DFT results

r2SCAN gives a Nb_Si center in Si33.33O66.67 glass (arithmetic mean over sites) (remark: the same calculation in HSE06 failed its lab check; a learned potential made the glass) an E(1+/0) - E_VBM of 3.42 eV and an E(0/1−) - E_VBM of 5.42 eV.

DD-RSH-CAM gives N on O's site in Sm2CoScO6 in P21/c (site 4e at 0.14 0.21 0.45) (remark: 4f levels left out) an E(1+/0) - E_VBM of 1.61 eV, an E_CBM - E(1+/0) of 4.73 eV, an E(0/1−) - E_VBM of 2.77 eV and an E_CBM - E(0/1−) of 3.57 eV.

r2SCAN with HSE06 band edges gives F on O's site in SrAs2O6 in P-31m (remark: further charges may be stable) an E(1+/1−) - E_VBM of 4.42 eV and an E_CBM - E(1+/1−) of 1.18 eV.

HSE06 predicts that an O_i center in BaPdTeO6 in P312, #149 has an E(1+/0) - E_VBM of 0.95 eV and an E_CBM - E(1+/0) of 2.37 eV.

HSE06 gives a F_Se center in Cu2CdSnSe2S2 in C2, #5 an E(1+/0) - E_VBM of 0.86 eV and an E_CBM - E(1+/0) of 0.00 eV.

HSE06 predicts that a Sb_Ge center in SrAl2GeO6 in C2/c, #15 has an E(1+/0) - E_VBM of 2.94 eV, an E_CBM - E(1+/0) of 2.68 eV, an E(0/1−) - E_VBM of 3.44 eV and an E_CBM - E(0/1−) of 2.17 eV.

r2SCAN with HSE06 band edges predicts that Ba on Rb's site in Rb2NaAl6F21 in C2 (remark: further charges may be stable; By its imaginary polar vibration the perfect crystal would distort at 0 K, and these numbers are for the undistorted form) has an E(1+/0) - E_VBM of 8.31 eV and an E_CBM - E(1+/0) of 1.26 eV.

r2SCAN+rVV10 with HSE06 band edges gives a S_Mo center in molybdenite (MoS2) in P6_3/mmc, #194 (remark: The perfect crystal gains by a distortion that a defect or a carrier set off in another calculation, so it is probably unstable at 0 K, and these numbers are for the undistorted form) an E(0/1−) - E_VBM of 0.81 eV and an E_CBM - E(0/1−) of 0.63 eV.

r2SCAN predicts that the C_i-P_C associate in 4H-SiC (remark: P_C–C_i(+3) has rearranged away from the named sites) has an E(3+/2+) - E_VBM of 0.00 eV.

HSE06 gives La on Hf's site in amorphous HfO2 (mean over sites) (remark: this method failed its lab check; a learned potential made the glass; the carrier often lies away from the defect) an E(0/1−) - E_VBM of 1.10 eV and an E_CBM - E(0/1−) of 4.52 eV.

r2SCAN with HSE06 band edges predicts that a Si_Be center in Be2SnSiAs4 in I-4, #82 (position 2a, x/a = 0, y/b = 0, z/c = 0) (remark: further charges may be stable) has an E(2+/1+) - E_VBM of 1.20 eV, an E_CBM - E(2+/1+) of 0.12 eV, an E(1+/0) - E_VBM of 1.29 eV and an E_CBM - E(1+/0) of 0.03 eV.

DD-RSH-CAM predicts that a H_i center in ilmenite MgTiO3 has an E(1+/0) - E_VBM of 4.97 eV, an E_CBM - E(1+/0) of 1.81 eV, an E(0/1−) - E_VBM of 5.69 eV and an E_CBM - E(0/1−) of 1.08 eV.

r2SCAN with HSE06 band edges gives a v_Cu center in Cu2GaAlSe2S2 in C2, #5 (position 2a, x/a = 0, y/b = 0, z/c = 0) an E(0/1−) - E_VBM of 0.10 eV and an E_CBM - E(0/1−) of 2.07 eV.

HSE06 predicts that a F_O center in scheelite-type LaAsO4 has an E(1+/1−) - E_VBM of 3.50 eV and an E_CBM - E(1+/1−) of 2.77 eV.

r2SCAN+rVV10 with HSE06 band edges predicts that a Te_i center in LaBi3Te6 in P2_1/m, #11 has an E(2+/0) - E_VBM of 0.33 eV and an E_CBM - E(2+/0) of 0.80 eV.

r2SCAN with HSE06 band edges predicts that a Si_Ga center in Cu2ScGaO4 in P-3m1, #164 has an E(1+/0) - E_VBM of 2.46 eV and an E_CBM - E(1+/0) of 0.06 eV.